Calculated properties

Formula & Symmetry & System & Functional & Remark & Electronic heat capacity coefficient γ [mJ/(mol K²)] \\
\hline
Nb6Cr7 & R-3m & - & PBEsol+DMFT & - & 38.47 \\
Nb3VSe2 & P4mm & - & PBEsol+DMFT & - & 9.918 \\
TiVPt6 & P4/mmm & - & PBEsol+DMFT & - & 51.664 \\
LaCoSb2 & P4/nmm & - & PBEsol+DMFT & - & 22.624 \\
CoPt5 & Cmmm & - & PBEsol+DMFT & - & 85.80 \\
Lu2Pd2Ge & Immm & - & PBEsol+DMFT & - & 5.955 \\
NbW4 & I4/m & - & PBEsol+DMFT & - & 4.590 \\
CsRuO3 & R-3m & in the RbRuO3 lattice & PBEsol+DMFT & - & 6.545 \\
WCoFe6 & Fmmm & - & PBEsol+DMFT & - & 55.256 \\
Zr4VMo5Ir2 & Amm2 & strained +3.6% in shear between [100] and [001] & PBEsol+DMFT & - & 26.10 \\
Rh2Co3 & I4/mmm & - & PBEsol+DMFT & - & 62.30 \\
FeIr2(100) slab & C2/m & d_slab = 9.3 Å & PBEsol+DMFT & not the ground state & 28.851 \\
Ti2Mo & C2/m & - & PBEsol+DMFT & - & 11.157 \\
TiF & R-3m & (0001) in-plane biaxial strain of +2% & PBEsol+DMFT & - & 0.850 \\
Ta2Pd & Fmmm & - & PBEsol+DMFT & - & 5.298 \\
NiCu & Pm-3m & - & PBEsol+DMFT & - & 17.258 \\
YCo2Ge2 & I4/mmm & - & PBEsol+DMFT & - & 9.685 \\
MgNi & P63/mmc & - & PBEsol+DMFT & - & 3.354 \\
Mn3B4 & Immm & +2% biaxial strain in the (010) plane & PBEsol+DMFT & - & 74.13 \\
CaRuC & P4/nmm & under 4.5 GPa & PBEsol+DMFT & - & 4.230 \\
Ta2Co3Cu & R-3m & - & PBEsol+DMFT & - & 14.130 \\
ZrTiPd & P4/nmm & (001) surface, 10.5 Å film & PBEsol+DMFT & - & 18.030 \\
Rh2Ni7 & Fmmm & - & PBEsol+DMFT & - & 108.63 \\
CuPd5 & R32 & - & PBEsol+DMFT & - & 39.984 \\
Fe2PtAl3(110) slab & P4/mmm & d_slab = 8.2 Å & PBEsol+DMFT & - & 56.220 \\
CoCu3Al & I4mm & - & PBEsol+DMFT & - & 41.505 \\
ScHfTi2O4 & P2/m & - & PBEsol+DMFT & - & 16.168 \\
B20 CrGe & P213 & - & PBEsol+DMFT & - & 13.138 \\
Hf2ZrTiN2 & Amm2 & - & PBEsol+DMFT & - & 7.632 \\
CoNiSn & Cmcm & - & PBEsol+DMFT & - & 14.172 \\
PtPdGe & P4/nmm & - & PBEsol+DMFT & - & 1.092 \\
HfV2WN2 & P4mm & - & PBEsol+DMFT & - & 10.212 \\